Within r2SCAN meta-GGA, Ti5VMn4 (space group P4/mmm) is found to have a magnetic moment of 2.12 μB/formula unit.
Within r2SCAN+D3, Sb2(NH3)NHCl12 (space group P1, triclinic) is found to have a total magnetic moment of 0.00 μB/formula unit.
Ca3FeRhO6 (space group R-3c, rhombohedral) was studied in r2SCAN+U, where its magnetic moment per formula unit equals 0.00 μB.
Ca2HfRuO6 (space group P4/mmm, tetragonal) was studied in DFT (PBE) (remark: doubtful; another spin order may be lower), where its magnetic moment equals 2.00 μB/formula unit.